Simulation summary

Crystal, Space group, Functional, Crystallographic density D_x [g/cm³], Formation energy ΔE_cp relative to the most competing phases [meV per atom], Cohesion energy [eV/atom]
B3HK, I4/mmm, r²SCAN, 1.84, -94, 4.66